First-principles data

r²SCAN+rVV10 predicts that Ba1 Dy2 Se4 (Pnma) has a formation energy of -2.32 eV per atom.

r²SCAN gives As2 La1 P1 (Pm) (T = 600 K) a frequency below which heat is carried (50%) of 58 cm-1 and a frequency below which heat is carried (90%) of 117 cm-1.

r²SCAN with HSE06 band edges predicts that Si_Al in sodalite-type tetracalcium trialuminate (Δμ at the growth limit of lowest defect ΔH_f) has a formation energy with Fermi level at valence band top (charge +1) of -3.85 eV and a formation energy with Fermi level at valence band top (charge 0) of 1.55 eV.

HSE06 gives PbB2S4 (Cccm) a calculated band gap of 2.81 eV.

r²SCAN predicts that AuIn2PuO8 (C2/m) has a distance to the next valence band of its spin of 0.11 eV.

r²SCAN+rVV10 gives Mn1 Ta1 Te2 (Cmce) an electrons per atom (filled shells, Te 5p) of 4.3 and a band centre from the Fermi level (filled shells, Te 5p) of -3.73 eV.

r²SCAN shifted to the HSE06 gap predicts that LaThTaN4 (I4mm) has a refractive index at long wavelengths of 3.07, an electronic permittivity of 9.43, a refractive index at 589 nm of 3.17, a birefringence at long wavelengths of 0.161, a birefringence at 589 nm of 0.074 and an onset of direct absorption at 1 per μm of 1.18 eV.

r²SCAN gives Chevrel-phase Mo3S4 (T = 600 K) a cubic forces at classical thermal displacements percent of harmonic of 24, a four phonon percent of heat carrying phonons scattering of 3 and a tunnelling percent of conductivity of 6.

HSE06 with spin–orbit coupling predicts that electron transport in B1 K1 Li2 O3 (Pnma) has a highest power factor over relaxation time (300 K) of 3.2 ×10¹⁰ W/(m K² s), a highest power factor over relaxation time (600 K) of 8.9 ×10¹⁰ W/(m K² s) and a highest power factor over relaxation time (900 K) of 16 ×10¹⁰ W/(m K² s).

r²SCAN gives the (001) surface of Sc4Pd3Cu (P4/mmm) (ending in Cu over Sc and, on the other side, ending in Sc over Pd, Sc, Pd, Sc and Pd) a mean surface energy of 1.73 J/m² and a mean tensile surface stress averaged over directions of 1.0 N/m.

r²SCAN predicts that Au3 Cu4 (Immm) has a plasma frequency of 7.55 eV, a rms Fermi velocity of 10.5 ×10⁵ m/s, a resistivity times mean free path of 9.62 ×10⁻¹⁶ Ω m², a lowest plasma frequency of 7.02 eV, a highest plasma frequency of 8.01 eV and a resistivity times mean free path along best axis of 8.66 ×10⁻¹⁶ Ω m².

r²SCAN predicts that Cu2 O9 Sr3 Ta1 (P-3m1) has a states at the Fermi level per eV per atom of its element (Sr 4d) of 0.010, a states at the Fermi level per eV per atom of its element (Cu 3d) of 0.54, a states at the Fermi level per eV per atom of its element (Ta 5d) of 0.038 and a states at the Fermi level per eV per atom of its element (O 2p) of 0.46.

r²SCAN+rVV10 predicts that P21/m Nb2Se3(10-1) on Pnnm RuP2(010) (remark: this method failed a lab check: work of separation) has a work of separation of 0.51 J/m².

r²SCAN+rVV10 gives As2 Fr2 In1 Li1 (Ibam) an energy above hull of 0.0 meV/atom, a density of 6.23 g/cm³ and a formation energy with spin-orbit coupling of -0.684 eV/atom.

WC predicts that bismuth oxysulfide (P-3m1) (remark: doubtful: it includes the strain energy of another functional's geometry) has a formation energy of -0.99 eV per atom.

r²SCAN gives Cr1 Pd9 Sc2 (P4/mmm) a states at the Fermi level of 0.78 per eV per atom.